First-principles data

r2SCAN+rVV10 predicts that Ta4MoS10 (No. 8) has a sliding barrier ΔE_slide of 1.68 meV Å⁻² and a sliding energy barrier (higher value if there are two interlayer gaps) of 1.68 meV Å⁻². r2SCAN+rVV10 predicts that EuOBr (europium oxybromide) (No. 129) has a sliding barrier ΔE_slide of 9.01 meV Å⁻² and a sliding energy barrier (higher value if there are two interlayer gaps) of 9.01 meV Å⁻². r2SCAN+rVV10 gives PuTe3 (Cmcm) a sliding barrier ΔE_slide of 4.06 meV Å⁻² and a sliding energy barrier (higher value if there are two interlayer gaps) of 4.06 meV Å⁻². r2SCAN+rVV10 predicts that AuV2S4 (No. 8) has a sliding barrier ΔE_slide of 2.66 meV Å⁻² and a sliding energy barrier (higher value if there are two interlayer gaps) of 2.66 meV Å⁻².